Simulation summary

TaW<sub>6</sub> (space group Fmmm) | SevenNet-l3i5 (machine-learned potential) | conventional cell volume (Z = 4) 460.3 Å³
Al<sub>4</sub>Ca<sub>2</sub>CuGa<sub>3</sub> (space group P-4m2) | PBEsol | conventional cell volume (Z = 1) 189.0 Å³ | volume per atom 18.90 Å³
BaCO3 (space group R3m) | rev-vdW-DF2 | conventional cell volume (hexagonal axes, Z = 3) 219.6 Å³ | volume per atom 14.64 Å³
Cu<sub>6</sub>InSn (space group P4/mmm) | PBEsol | conventional cell volume 110.0 Å³ | number of atoms in the cell 8
baghdadite (Ca<sub>3</sub>O<sub>9</sub>Si<sub>2</sub>Zr) | r2SCAN | conventional cell volume 782.4 Å³ | number of formula units Z 4
Al<sub>3</sub>IrNiRu (space group P4mm) | LDA | conventional cell volume (Z = 1) 75.01 Å³
Al<sub>3</sub>AsInSb<sub>3</sub> (space group Amm2) | r2SCAN+D3(BJ) | conventional cell volume 459.8 Å³ | number of atoms in the cell 16
O<sub>5</sub>Pb<sub>2</sub>W (space group C2/m) | r2SCAN+U | conventional cell volume (Z = 4) 564.8 Å³
BaSe<sub>2</sub>Zn (space group P4<sub>2</sub>/m) | LDA | conventional cell volume (Z = 2) 264.3 Å³
BiCdPSi (space group I2<sub>1</sub>2<sub>1</sub>2<sub>1</sub>) | PBEsol | conventional cell volume 418.4 Å³ | number of formula units Z 4
SrBiO2Br (space group I4mm) | r2SCAN+rVV10 | conventional cell volume 206.6 Å³ | number of formula units Z 2
CdHg3S4 (space group P-43m) | Stillinger-Weber (force field) | conventional cell volume 200.4 Å³ | number of formula units Z 1 | volume per atom 25.06 Å³
Pd<sub>5</sub>Zn (space group P4/mmm) | PBEsol | conventional cell volume (Z = 1) 85.60 Å³ | volume per atom 14.27 Å³
B20 AlPt (space group P2<sub>1</sub>3) | r2SCAN | conventional cell volume 116.1 Å³ | number of atoms in the cell 8
PbGe2S3 (space group Cmc21) | vdW-DF3-opt2 | conventional cell volume (Z = 4) 546.7 Å³
YSiTe3 (space group R-3) | r2SCAN+D4 | conventional cell volume (hexagonal axes, 30 atoms) 1007 Å³
CoSi<sub>2</sub>V<sub>5</sub> (space group P-4m2) | optB86b-vdW | conventional cell volume (8 atoms) 98.29 Å³ | volume per atom 12.29 Å³
LiTaIrAl (space group F-43m) | r2SCAN | conventional cell volume 230.1 Å³ | number of atoms in the cell 16
Ni<sub>3</sub>RuSi<sub>2</sub> (space group P2<sub>1</sub>/m) | r2SCAN | conventional cell volume (Z = 2) 136.4 Å³
orthorhombic zinc germanium nitride (space group Pna2<sub>1</sub>) | rVV10 | conventional cell volume 191.2 Å³ | number of atoms in the cell 16 | volume per atom 11.95 Å³
Hf4CO3 (space group Pm-3m) | LDA | conventional cell volume (Z = 1) 90.36 Å³
Al<sub>5</sub>Mn (space group P-62m) | PET-OMat-S (machine-learned potential) | conventional cell volume (6 atoms) 86.63 Å³ | volume per atom 14.44 Å³
Bi<sub>3</sub>Ga<sub>3</sub>InP (space group Pmm2) | AM05 | conventional cell volume (Z = 1) 241.3 Å³ | volume per atom 30.16 Å³
FeMnSi<sub>2</sub> (space group P4/mmm) | r2SCAN | conventional cell volume 41.56 Å³ | number of atoms in the cell 4
AlCd<sub>2</sub>LiTe<sub>4</sub> (space group I-42m) | r2SCAN+rVV10 | conventional cell volume (Z = 2) 512.8 Å³
S<sub>4</sub>Te<sub>2</sub>Ti<sub>3</sub> (space group P3m1) | r2SCAN+D3(BJ) | conventional cell volume (9 atoms) 195.1 Å³
GePt<sub>12</sub>Si<sub>3</sub> (space group P-42m) | HSE06 | conventional cell volume 235.6 Å³ | number of formula units Z 1
B<sub>2</sub>Fe<sub>2</sub>Ga (space group P2/m) | OFR2 | conventional cell volume 45.24 Å³ | number of atoms in the cell 5 | volume per atom 9.047 Å³
AlFeO<sub>3</sub> (space group R32) | r2SCAN+U | conventional cell volume (hexagonal axes) 1121 Å³ | number of atoms in the cell 120 | volume per atom 9.340 Å³
VF<sub>4</sub> (vanadium tetrafluoride) (space group Cmme) | r2SCAN+U+rVV10 | conventional cell volume 339.8 Å³ | number of formula units Z 4
CSe<sub>2</sub> (carbon diselenide) (space group P-3m1) | LDA | conventional cell volume 46.80 Å³ | number of formula units Z 1
Pd<sub>2</sub>Si<sub>3</sub>Zr (space group I4/mmm) | r2SCAN | conventional cell volume (24 atoms) 388.4 Å³